We ran SevenNet-0 (machine-learned potential) on CaC2-II [C2/c] and found that its unit-cell volume (12 atoms) is 195.9 Å³ and its volume per atom is 16.33 Å³.